Calculated properties

We ran r2SCAN with HSE06 band edges on a Eu-for-Zr substitution in Zr3TiO8 (I-42m, #121) (Wyckoff position 2a (0, 0, 0)) and found that its zero phonon line (hole capture at charge -2) is 3.66 eV, its relaxation energy (hole capture at charge -2) is 0.48 eV, its mean phonon energy (hole capture at charge -2) is 70 meV, its lower bound on the Huang Rhys factor (hole capture at charge -2) is 6.9, its classical barrier to nonradiative capture (hole capture at charge -2) is 5.22 eV and its emission peak if radiative (hole capture at charge -2) is 3.17 eV. We ran r2SCAN+rVV10 on Cs3La2DyTe6 (C2/m, #12) (remark: 4f levels left out) and found that its energy above hull is 5 meV/atom, its density is 5.36 g/cm³ and its formation energy with spin-orbit coupling is -1.710 eV/atom. We ran PET-OMat-S (machine-learned potential) on Pb4SSe3 (Cmmm, #65) (remark: without LO-TO splitting) and found that its highest zone-center phonon is 169 cm-1. When Zn4SnO5 (Pm, #6) is calculated with r2SCAN+rVV10, the volume is 12.4 Å³/atom. We ran PBEsol+D3(BJ) on Ga2SSe2 (I41md, #109) and found that its calculated band gap is 1.83 eV. We ran HSE06 hybrid DFT on AgCuGa2Te3S (Cm, #8) (under biaxial strain of +3% in the (001) plane) and found that its calculated band gap is 0.45 eV. When Ca3C3Se (P-6m2, #187) is calculated with r2SCAN meta-GGA, the rms displacement along one axis at 298 K (Ca) is 0.107 Å, the rms displacement along one axis at 298 K (C) is 0.107 Å and the rms displacement along one axis at 298 K (Se) is 0.093 Å. When Sc2ZnS (Cmcm) is calculated with r2SCAN meta-GGA (remark: metallic, and in good metals electrons carry most of the heat), the bulk over shear modulus is 1.80, the longitudinal sound speed is 6.16 km/s, the transverse sound speed is 3.48 km/s, the mean sound speed is 3.87 km/s, the Debye temperature is 436 K and the minimum lattice thermal conductivity is 1.0 W/(m K). When Lu2O3 (R-3c) is calculated with r2SCAN meta-GGA, the field gradient Vzz (Lu) is 11.1 ×10²¹ V/m², the field gradient's asymmetry (Lu) is 0.00, the quadrupole coupling size (Lu) is 935 MHz, the highest NQR line (Lu) is 200 MHz, the field gradient Vzz (O) is -0.81 ×10²¹ V/m² and the field gradient's asymmetry (O) is 0.03. We ran r2SCAN meta-GGA on RaTc2P2 (I4/mmm, #139) and found that its states at Fermi level with spin-orbit coupling is 0.64 per eV per atom. When La2ZnFeO6 (R-3, #148) is calculated with r2SCAN+U, the log moment slope with log volume is 0.19 and the hydrostatic bulk modulus is 167 GPa. We ran r2SCAN+U on NaMn2AsO6 (R3, #146) and found that its energy above hull is 45 meV/atom and its density is 4.77 g/cm³. When K2AgPbF6 (P21/c) is calculated with r2SCAN meta-GGA, the nearest neighbours (Ag–F) is 2.29 Å, the nearest neighbours (Pb–F) is 2.30 Å and the nearest neighbours (K–F) is 2.67 Å. When InAlPAs (Cm) is calculated with DFT-LDA, the calculated smallest direct gap is 1.051 eV. We ran HSE06 hybrid DFT on MgHgZn2S4 (I-42m, #121) and found that its calculated least direct gap is 2.69 eV. When Ca2CuAlO5 (Ima2) is calculated with r2SCAN meta-GGA, the rms displacement along one axis at 298 K (Ca) is 0.079 Å, the rms displacement along one axis at 298 K (Cu) is 0.063 Å, the rms displacement along one axis at 298 K (Al) is 0.065 Å and the rms displacement along one axis at 298 K (O) is 0.084 Å. We ran r2SCAN meta-GGA on NiAs2 on GaN(0001) and found that its interface energy is 1.64 J/m². We ran HSE06 + SOC on holes in SrYCuTe2S (Cmcm) and found that its Seebeck coefficient at 600 K (doping 1e+18 per cm³) is 546 μV/K, its Seebeck coefficient at 600 K (doping 1e+19 per cm³) is 352 μV/K, its Seebeck coefficient at 600 K (doping 1e+20 per cm³) is 181 μV/K and its Seebeck coefficient at 600 K (doping 1e+21 per cm³) is 47 μV/K. When AgFeGe2O6 (C2/c) is calculated with r2SCAN+U, the bulk over shear modulus is 2.28, the longitudinal sound speed is 5.68 km/s, the transverse sound speed is 2.99 km/s, the mean sound speed is 3.34 km/s, the Debye temperature is 433 K and the minimum lattice thermal conductivity is 1.2 W/(m K). When Sn8S4SeTe3 (C2/m) (-2% uniaxial strain along [001]) is calculated with GAM, the volume is 31.3 Å³/atom. When FePd3Au (C2/c, #15) is calculated with r2SCAN meta-GGA, the nearest neighbours (Fe–Pd) is 2.72 Å, the nearest neighbours (Pd–Pd) is 2.74 Å and the nearest neighbours (Pd–Au) is 2.75 Å. We ran r2SCAN meta-GGA on BaNb2F12 (P1, #1) and found that its elastic constant (C24) is 3.5 GPa, its elastic constant (C25) is 3.0 GPa, its elastic constant (C26) is 1.2 GPa, its elastic constant (C34) is 2.2 GPa, its elastic constant (C35) is 6.1 GPa and its elastic constant (C36) is -2.8 GPa. When NaCoF4 (P21/c) is calculated with HSE06 hybrid DFT, the sizes of the largest moments within atomic spheres (Co) is 3.15 μB and the sizes of the largest moments within atomic spheres (F) is 0.15 μB. We ran r2SCAN+rVV10 on Ru(0001) in contact with Li2O(111) (remark: this method failed a lab check: a work of adhesion's change between two substrates) and found that its work of separation is 0.680 J/m², its work of adhesion (at most twice the metal's surface energy) is 0.683 J/m² and its contact angle is 142 degrees. We ran r2SCAN meta-GGA on Fe2CoP (I-4, #82) and found that its states at the Fermi level per eV per atom of its element (Fe 3d) is 0.67, its states at the Fermi level per eV per atom of its element (Co 3d) is 0.82 and its states at the Fermi level per eV per atom of its element (P 3p) is 0.18. We ran r2SCAN + SOC on electron transport in Ba4ZrTi3O12 (R-3m, #166) and found that its Seebeck coefficient at 900 K (doping 1e+18 per cm³) is -656 μV/K, its Seebeck coefficient at 900 K (doping 1e+19 per cm³) is -459 μV/K, its Seebeck coefficient at 900 K (doping 1e+20 per cm³) is -271 μV/K and its Seebeck coefficient at 900 K (doping 1e+21 per cm³) is -135 μV/K. We ran r2SCAN + SOC on holes in CaHf(PO4)2 (C2/m) and found that its Seebeck coefficient at 900 K (doping 1e+18 per cm³) is 823 μV/K, its Seebeck coefficient at 900 K (doping 1e+19 per cm³) is 624 μV/K, its Seebeck coefficient at 900 K (doping 1e+20 per cm³) is 426 μV/K and its Seebeck coefficient at 900 K (doping 1e+21 per cm³) is 224 μV/K. We ran r2SCAN+rVV10 on Sr2MgSbAs (Cmc21, #36) (at 600 kelvin) and found that its lattice thermal conductivity is 1.4 W/(m K), its isotopically pure lattice thermal conductivity is 1.4 W/(m K), its lattice thermal conductivity in 100 nm grains is 1.1 W/(m K), its lattice thermal diffusivity is 1.1 mm²/s, its isochoric heat capacity is 1.31 MJ/(m³ K) and its heat capacity weighted anharmonic linewidth percent of frequency is 2.7. When La2O2S(01-11) (P-3m1) grown on AlInN2(100) (Pmc21) [wurtzite (11-20)] is calculated with r2SCAN+rVV10 with HSE06 band edges, the valence offset (film less substrate) is -0.40 eV and the conduction offset (film less substrate) is 1.17 eV. We ran r2SCAN meta-GGA on CaBi2SiO6 (P21/c, #14) and found that its formation energy is -2.25 eV/atom. When NbS (Pnma, #62) is calculated with r2SCAN meta-GGA, the formation energy is -1.11 eV/atom. We ran r2SCAN+rVV10 on a TiTe2(0001) (P-3m1)/TaP(001) (I41md) junction, coincidence cell 3 and found that its shortest distance across is 2.72 Å and its contact potential is 0.517 eV.